{"compound": "InBiBa₂Se₅", "space_group": "Cmc2₁", "method": "LAK", "unit cell volume [Å³]": 1174, "number of atoms in the cell": 36, "volume per atom [Å³]": 32.62}
{"compound": "PtIr₂", "space_group": "P3̄m1", "method": "r2SCAN", "cell volume V [Å³]": 43.68, "number of formula units Z": 1}
{"compound": "hcp Zn", "space_group": "P63/mmc", "method": "r2SCAN+D3(BJ)", "cell volume V [Å³]": 28.20, "number of atoms in the cell": 2}
{"compound": "Sn₃PdSr", "space_group": "I4mm", "method": "r2SCAN+rVV10", "cell volume V [Å³]": 259.3, "number of formula units Z": 2, "volume per atom [Å³]": 25.93}
{"compound": "Cs3AgTe", "space_group": "P63/m", "method": "PBEsol", "volume of the unit cell [Å³]": 463.5, "number of atoms in the cell": 10}
{"compound": "Zr₂Se₃S₃", "space_group": "Pm", "method": "r2SCAN", "cell volume V [Å³]": 184.9, "number of formula units Z": 1, "volume per atom [Å³]": 23.11}
{"compound": "AgAl4", "space_group": "I4/mmm", "method": "PBE+rVV10L", "volume of the conventional unit cell (Z = 2) [Å³]": 165.4, "volume per atom [Å³]": 16.54}
{"compound": "Cs2CuBrCl6", "space_group": "I4/mmm", "method": "r2SCAN", "unit cell volume (Z = 2) [Å³]": 613.0, "volume per atom [Å³]": 30.65}
{"compound": "HfCoNa₂O₄", "space_group": "C2/m", "method": "PET-OMat-S (machine-learned potential)", "cell volume (16 atoms) [Å³]": 188.6}
{"compound": "Cu₄RbFr₃", "space_group": "Pmmm", "method": "r2SCAN+rVV10+SOC", "cell volume [Å³]": 298.6, "number of atoms in the cell": 8, "volume per atom [Å³]": 37.33}
{"compound": "Ti2CSi", "space_group": "Pmmn", "method": "PET-MAD-S 1.6 (machine-learned potential)", "conventional cell volume [Å³]": 105.4, "number of formula units Z": 2}
{"compound": "Rb₂Ge₂Si₂O₇", "space_group": "P3̄1m", "method": "r2SCAN+rVV10", "unit-cell volume (39 atoms) [Å³]": 606.5}
{"compound": "ordered Cu₂HgSi₀.₅Ge₀.₅S₄", "space_group": "Pm", "method": "r2SCAN", "unit cell volume [Å³]": 312.9, "number of atoms in the cell": 16}
{"compound": "ZnHg₂Se₂S", "space_group": "Cmc2₁", "method": "r2SCAN+rVV10", "unit cell volume (Z = 4) [Å³]": 608.6}
{"compound": "Sn₇Al₅Ti₁₈N₉", "space_group": "Amm2", "method": "r2SCAN", "cell volume [Å³]": 2251, "number of formula units Z": 4}
{"compound": "Ag₂SiO₃", "space_group": "C2/c", "method": "r2SCAN", "conventional cell volume [Å³]": 719.5, "number of formula units Z": 8, "volume per atom [Å³]": 14.99}